Computed values

| compound | symmetry | case | method | result |
|---|---|---|---|---|
| TiAg4 intermetallic | I4/m | (100) slab, 9.6 Å slab | HSEsol | density of electronic states g(E) within roughly 0.2 eV on either side of the Fermi level 0.490 states/eV per atom |
| barium cobalt silicide BaCoSi2 | Pmmn | (100) slab, 3.9 Å slab | DFT-LDA | density of electronic states g(E) within roughly 0.2 eV on either side of the Fermi level 0.795 states/eV per atom |
| SrSb2 | Cmm2 | - | r²SCAN+rVV10 | σ_abs/V for a small spherical nanoparticle in water at λ = 400–700 nm 14 μm²/μm³; σ_abs/V for a small spherical nanoparticle in water at λ = 700–1350 nm 4.5 μm²/μm³ |
| Th2Ru6C5 | P4/mbm | - | HSE | theoretical energy gap 0.00 eV |